Calculations on a native oxygen interstitial in β-lead monoxide (under the most favorable growth conditions for the defect) with r2SCAN+rVV10 with HSE06 band edges yield an E_form (EF at midgap) of 1.30 eV.

With r2SCAN with HSE06 band edges, we obtain for chlorine at the oxygen position in Mg2Ti3O8 (P63mc) (growth environment most conducive to this defect, lattice site 6c (0.16, 0.84, 0.27)) (remark: further charges may be stable) an E_form (EF at midgap) of -0.44 eV.

Calculations on a vacant indium site in BaIn2O4 (P21/m) (2e site at (0.84, 0.25, 0.89), most favorable growth conditions for the defect) with r2SCAN with HSE06 band edges yield an E_form (EF at midgap) of 3.73 eV.

With r2SCAN with HSE06 band edges, we obtain for Cr on Cu's site in Cu2HgO4 (I41/a) (in equilibrium with the phases into which the crystal would decompose) (remark: further charges may be stable) an E_form (EF at midgap) of 1.65 eV.

Calculations on sulfur on the aluminum site in Al2CS (I-42d) (under the most favorable growth conditions for the defect) with r2SCAN with HSE06 band edges yield an E_form (EF at midgap) of 5.24 eV.

Calculations on a vacant copper site in Cu2SiTe3 (Cc) (Wyckoff position 4a at (0.01, 0.25, 0.5), chemical potentials most favourable to the defect) with r2SCAN+rVV10 with HSE06 band edges yield an E_form (EF at midgap) of -0.16 eV.

Calculations on nitrogen at the oxygen position in Cu2ScGaO4 (P-3m1) (Wyckoff position 2d (1/3, 2/3, 0.42), most favorable growth conditions for the defect) with r2SCAN with HSE06 band edges (remark: further charges may be stable) yield an E_form (EF at midgap) of 2.90 eV.

With r2SCAN+rVV10 with HSE06 band edges, we obtain for Se on S's site in Bi2AsS2 (C2/m) (site 4i at 0.47 0 0.76, in the growth that favours it most) an E_form (EF at midgap) of 0.03 eV.

Calculations on carbon at the oxygen position in germanium(II) oxide (Pca21) (under the most favorable growth conditions for the defect) with r2SCAN+rVV10 with HSE06 band edges (remark: further charges may be stable) yield an E_form (EF at midgap) of 2.89 eV.

Calculations on sodium on the calcium site in Na2Ca3Si6O16 (P-1) (2i site, fractional coordinates 0.47, 0.62, 0.62, growth regime where this defect forms most readily) with r2SCAN with HSE06 band edges (remark: further charges may be stable) yield an E_form (EF at midgap) of 0.02 eV.

Calculations on Rb vacancy in hexagonal RbMgF3 (P63/mmc) (site 4f at 1/3 2/3 0.1, in the growth that favours it most) with r2SCAN with HSE06 band edges (remark: further charges may be stable) yield an E_form (EF at midgap) of -1.09 eV.

Calculations on bromine at the selenium position in HgRh2Se4 (Fd-3m) (under the most favorable growth conditions for the defect) with r2SCAN with HSE06 band edges (remark: further charges may be stable) yield an E_form (EF at midgap) of 0.63 eV.

With r2SCAN with HSE06 band edges, we obtain for magnesium at the sodium position in K4Na2Si6O15 (C2/c) (under the most favorable growth conditions for the defect) (remark: further charges may be stable) an E_form (EF at midgap) of -1.01 eV.

Calculations on Zn on As's site in K4ZnAs2 (R-3m) (in the growth that favours it most) with r2SCAN+rVV10 with HSE06 band edges yield an E_form (EF at midgap) of 1.46 eV.

Calculations on chlorine at the oxygen position in barytocalcite Ba0.5Ca0.5CO3 (2e site at (0.64, 0.25, 0.51), most favorable growth conditions for the defect) with r2SCAN with HSE06 band edges (remark: further charges may be stable) yield an E_form (EF at midgap) of 3.22 eV.

Calculations on interstitial Au in Au2(Se2O5)(SeO3)2 (C2/c) (in equilibrium with the phases into which the crystal would decompose) with r2SCAN with HSE06 band edges (remark: further charges may be stable) yield an E_form (EF at midgap) of 1.38 eV.